Calculated properties

| formula | functional | remark | result |
|---|---|---|---|
| amorphous Ti0.3Cu0.2Ni0.2Nb0.15Zr0.15 | r²SCAN | a learned potential made the glass | harmonic lattice specific heat C_V at 500 K 0.367 J/g·K; harmonic lattice specific heat C_V at 600 K 0.370 J/g·K |
| amorphous Se0.41As0.33Sb0.26 | r2SCAN+rVV10 | a learned potential made the glass | harmonic lattice specific heat C_V at 500 K 0.277 J/g·K; harmonic lattice specific heat C_V at 600 K 0.278 J/g·K |
| amorphous Al74Si26 oxynitride with 11% N | r2SCAN+rVV10 | a learned potential made the glass | harmonic lattice specific heat C_V at 100 K 0.223 J/g·K; harmonic lattice specific heat C_V at 150 K 0.391 J/g·K; harmonic lattice specific heat C_V at 200 K 0.540 J/g·K; harmonic lattice specific heat C_V at 250 K 0.664 J/g·K; harmonic lattice specific heat C_V at 300 K 0.765 J/g·K; harmonic lattice specific heat C_V at 400 K 0.910 J/g·K |
| amorphous Hf0.84Nb0.16O2.08 | r2SCAN+rVV10 | a learned potential made the glass | harmonic lattice specific heat C_V at 100 K 0.122 J/g·K; harmonic lattice specific heat C_V at 150 K 0.183 J/g·K; harmonic lattice specific heat C_V at 200 K 0.231 J/g·K; harmonic lattice specific heat C_V at 250 K 0.266 J/g·K; harmonic lattice specific heat C_V at 300 K 0.293 J/g·K; harmonic lattice specific heat C_V at 400 K 0.327 J/g·K |
| amorphous W-B-Ti (40 at.% B and 10 at.% Ti, balance W) | r²SCAN | a learned potential made the glass | harmonic lattice specific heat C_V at 100 K 0.104 J/g·K; harmonic lattice specific heat C_V at 150 K 0.139 J/g·K; harmonic lattice specific heat C_V at 200 K 0.164 J/g·K; harmonic lattice specific heat C_V at 250 K 0.183 J/g·K; harmonic lattice specific heat C_V at 300 K 0.197 J/g·K; harmonic lattice specific heat C_V at 400 K 0.214 J/g·K |
| amorphous silicon aluminum oxynitride (Si0.53Al0.47O1.586N0.119) | r2SCAN+rVV10 | a learned potential made the glass | harmonic lattice specific heat C_V at 500 K 0.989 J/g·K; harmonic lattice specific heat C_V at 600 K 1.05 J/g·K |
| amorphous Al0.55La0.29Nb0.16O1.66 | r2SCAN+rVV10 | a learned potential made the glass | harmonic lattice specific heat C_V at 500 K 0.597 J/g·K; harmonic lattice specific heat C_V at 600 K 0.622 J/g·K |
| amorphous Co0.35Fe0.27B0.24Si0.14 | r²SCAN | a learned potential made the glass | harmonic lattice specific heat C_V at 100 K 0.228 J/g·K; harmonic lattice specific heat C_V at 150 K 0.338 J/g·K; harmonic lattice specific heat C_V at 200 K 0.410 J/g·K; harmonic lattice specific heat C_V at 250 K 0.458 J/g·K; harmonic lattice specific heat C_V at 300 K 0.490 J/g·K; harmonic lattice specific heat C_V at 400 K 0.529 J/g·K |
| amorphous (SnO2)0.66(SiO2)0.2(MgO)0.14 | r2SCAN+rVV10 | a learned potential made the glass | harmonic lattice specific heat C_V at 500 K 0.528 J/g·K; harmonic lattice specific heat C_V at 600 K 0.550 J/g·K |
| amorphous Se0.87As0.08S0.05 | r2SCAN+rVV10 | a learned potential made the glass | harmonic lattice specific heat C_V at 500 K 0.321 J/g·K; harmonic lattice specific heat C_V at 600 K 0.323 J/g·K |
| amorphous Zn0.65In0.25Al0.1O1.18 | r2SCAN+rVV10 | a learned potential made the glass | harmonic lattice specific heat C_V at 100 K 0.212 J/g·K; harmonic lattice specific heat C_V at 150 K 0.304 J/g·K; harmonic lattice specific heat C_V at 200 K 0.374 J/g·K; harmonic lattice specific heat C_V at 250 K 0.425 J/g·K; harmonic lattice specific heat C_V at 300 K 0.461 J/g·K; harmonic lattice specific heat C_V at 400 K 0.506 J/g·K |
| amorphous La0.61Al0.39Ox | r2SCAN+rVV10 | a learned potential made the glass | harmonic lattice specific heat C_V at 500 K 0.470 J/g·K; harmonic lattice specific heat C_V at 600 K 0.484 J/g·K |
| amorphous Al0.6Y0.4Ox | r2SCAN+rVV10 | a learned potential made the glass | harmonic lattice specific heat C_V at 500 K 0.711 J/g·K; harmonic lattice specific heat C_V at 600 K 0.742 J/g·K |
| amorphous S0.57As0.43 | r2SCAN+rVV10 | a learned potential made the glass | harmonic lattice specific heat C_V at 100 K 0.278 J/g·K; harmonic lattice specific heat C_V at 150 K 0.356 J/g·K; harmonic lattice specific heat C_V at 200 K 0.403 J/g·K; harmonic lattice specific heat C_V at 250 K 0.431 J/g·K; harmonic lattice specific heat C_V at 300 K 0.448 J/g·K; harmonic lattice specific heat C_V at 400 K 0.467 J/g·K |
| amorphous Hf0.44Ba0.27Si0.2Al0.09O1.69 | r2SCAN+rVV10 | a learned potential made the glass | harmonic lattice specific heat C_V at 500 K 0.389 J/g·K; harmonic lattice specific heat C_V at 600 K 0.404 J/g·K |
| amorphous Ge30As28Si12Se30 | r2SCAN+rVV10 | a learned potential made the glass | harmonic lattice specific heat C_V at 100 K 0.225 J/g·K; harmonic lattice specific heat C_V at 150 K 0.278 J/g·K; harmonic lattice specific heat C_V at 200 K 0.306 J/g·K; harmonic lattice specific heat C_V at 250 K 0.322 J/g·K; harmonic lattice specific heat C_V at 300 K 0.332 J/g·K; harmonic lattice specific heat C_V at 400 K 0.342 J/g·K |